First-principles data

Crystal; Symmetry; experiment; Functional; Result
LiYF4 (YLF); I41/a, No. 88; bulk modulus = 81 GPa; r2SCAN meta-GGA; "calculated V(∂E_g^dir/∂V) -5.68 eV; hydrostatic bulk modulus 86.1 GPa"
La2SnO5; Pnma, No. 62; -; r2SCAN meta-GGA; "calculated V(∂E_g^dir/∂V) -5.29 eV; hydrostatic bulk modulus 140 GPa"
Mg2CrTaN4; P2/m, No. 10; -; r2SCAN meta-GGA; "calculated V(∂E_g^dir/∂V) 1.89 eV; logarithmic volume derivative of the magnetic moment 0.41; hydrostatic bulk modulus 213 GPa"
NaBe2AsH2; P21/m, No. 11; -; r2SCAN meta-GGA; "calculated V(∂E_g^dir/∂V) -3.32 eV; hydrostatic bulk modulus 22.5 GPa"
Ba3Sr2Sb3; P63/mcm, No. 193; -; r²SCAN+rVV10; "calculated V(∂E_g^dir/∂V) 0.96 eV; logarithmic volume derivative of the magnetic moment 0.02; hydrostatic bulk modulus 29.4 GPa"